DFT results

NdGdZn2As2O2 (P4mm)
functional: r2SCAN
electron DOS mass mde: 0.34 m_0
conduction band effective density of states Nc at 300 K: 5e+18 cm^-3
separation between the lowest conduction band and the next one of the same spin: 0.16 eV
valence-band hole effective mass: 0.42 m_0
m*_DOS,h: 2.1 m_0
NV (300 K): 7.6e+19 cm^-3

Ca2SnBi4 intermetallic (I4/mmm), Sn-119 Mossbauer data
functional: r2SCAN+rVV10
tin isomer shift referenced to SnO2 or CaSnO3: 2.81 mm/s
quadrupole splitting (QS) at the Sn site: -0.86 mm/s
electric field gradient Vzz at Sn: 10.4 ×10²¹ V/m²
η of the EFG at Sn: 0.00

ordered Mg0.5Cd0.5RhN (P4/mmm)
functional: HSE06
theoretical E_gap: 0.00 eV

FrNb(AsO4)2 (C2/m)
functional: r2SCAN
effective mass of electrons: 1.20 m_0

YbOCl (R-3m), at 300 K
functional: r2SCAN+rVV10
median phonon mean free path for heat conduction: 47 nm
κ-weighted median phonon speed: 2.4 km s⁻¹
median lifetime of the phonons responsible for heat conduction: 19 ps

ordered Cs0.5Li0.5Cl (P4/nmm)
functional: r2SCAN+rVV10
average phonon frequency of the Cs atoms: 60 1/cm
average phonon frequency of the Li atoms: 274 1/cm
average phonon frequency of the Cl atoms: 131 1/cm

yttrium aluminum silicide Y4AlSi3 (Pmm2)
functional: r2SCAN
mean interband ε″ (800–2500 nm): 18

Np3P4 (I-43d)
functional: r2SCAN
absolute value of the spin moment μS at the Np site (SOC included): 2.84 Bohr magnetons
absolute value of the spin moment μS at the P site (SOC included): 0.17 Bohr magnetons
net spin moment with SOC: 8.61 μB per formula unit

SrY5In6 (Immm)
functional: r2SCAN
interband ε2 at 3 eV: 11
interband ε2 at 5 eV: 5.6

PH4Br (P4/nmm)
functional: HSE06
theoretical E_gap: 5.31 eV

K3ScB2O6 (P-3m1)
functional: r2SCAN with spin–orbit coupling
r²SCAN bandgap including SOC: 3.38 eV

RuSbAs (P2/m)
functional: HSE06
theoretical smallest direct gap: 0.85 eV
theoretical Eg (with SOC): 0.35 eV
theoretical lowest direct energy gap with spin–orbit effects: 0.81 eV

Na3LiGa3Ge3O12(OH) (R3c)
functional: HSE06
theoretical E_gap: 4.15 eV

scandium cobalt iridium boride ScCo2IrB (P4/mmm)
functional: r2SCAN
density of states at the Fermi energy: 0.32 per eV per atom

In2BP3 (I-4m2), +3% uniaxial deformation along [001]
functional: r2SCAN
remark: without LO-TO splitting
highest-frequency Γ mode without LO–TO splitting: 609 1/cm

6H-B phase of NiBa3Sb2O9
functional: HSE06
theoretical E_gap: 2.38 eV